First-principles data

indium gallium nitride In3GaN4 in I-42m, no. 121 by r2SCAN meta-GGA -> mass per unit volume 6.762 g/cm^3, average nearest-neighbor distance ⟨dNN⟩ 2.038 Å, a-axis length 4.877 Å, cell length c 9.707 Å, mean distance d_avg of the 4 nearest atoms from the N site 2.112 Å
Pd-Pt-Al compound Pd2PtAl2 in Cmc21, no. 36 by r2SCAN meta-GGA (remark: elastically unstable) -> mass per unit volume 10.4 g/cm^3
barium lanthanum iodide BaLaI5 in C2/c, no. 15 by HSE06 hybrid DFT -> mass per unit volume 5.291 g/cm^3, average nearest-neighbor distance ⟨dNN⟩ 3.337 Å, a-axis length 6.431 Å, lattice constant b 22.35 Å, cell length c 7.973 Å, lattice parameter β (conventional cell) 94.04 °
Ti3FeC in Cmcm by r2SCAN meta-GGA -> mass per unit volume 5.22 g/cm^3